Computed values

PBEsol gives Sc3SeP2 (space group Immm) a volume of the unit cell of 223.0 Å³ and a number of formula units Z of 2.